formula; symmetry; case; theory; B_0 [GPa]
P3 Sn4; R-3m, rhombohedral; -; GGA-PBEsol; 60
Pd12 Sc3 Sn1; P4/mmm, tetragonal; -; r²SCAN; 161
Pd7 Rh2; Fmmm, orthorhombic; -; SevenNet-l3i5 (machine-learned potential); 178
Ba1 P2 Se2 W2; Pmm2, orthorhombic; -; r2SCAN+rVV10; 78
Nb1 O4 Pu1; C2/c, monoclinic; -; r²SCAN; 132
O4 Ti1 W1; P2/m, monoclinic; -; r2SCAN+U; 242
W4RuRhAg2; Pmma; 2 + 2 superlattice; PET-MAD-S 1.6 (machine-learned potential); 242
Zr2GeTe; R3m; -; r2SCAN+rVV10; 106